First-principles data

- GaNbO4 (C2/m), Ga-site Mg (Mg_Ga): DD-RSH-CAM ε(-1/0) − E_v 1.94 eV, E_c − ε(-1/0) 4.57 eV